| crystal | symmetry | method | remark | result |
|---|---|---|---|---|
| Y(NH<sub>2</sub>)<sub>3</sub> (yttrium amide) | P2<sub>1</sub>/c | r2SCAN+D3 | - | magnetic moment 0.00 μB per formula unit |
| PuI<sub>3</sub> (plutonium triiodide) | Cmcm | rVV10 | - | net magnetisation per formula unit 5.0 μ_B |
| TbTa<sub>3</sub>O<sub>9</sub> | C2/m | HSE06 | 4f moments left out | net magnetic moment 0.00 μB per formula unit |
| RhCo | P63/mmc | PW91 | other calculations of this phase find no net moment | net magnetic moment 2.20 μB/formula unit |
| Zr15NbO32 | P1 | r²SCAN | the magnetic order is undecided | total magnetic moment 1.00 μB per formula unit |
| HfNF | P2<sub>1</sub>/c | HSE06 | - | net magnetisation per formula unit 0.00 μ_B |
| MgCdHf2Re4Fe4 | P1 | rev-vdW-DF2 | another spin order may be lower | magnetic moment per formula unit 3.8 μB |
| Fe2TaTe4 | P-42m | r²SCAN | - | total spin moment 0.00 μB per formula unit |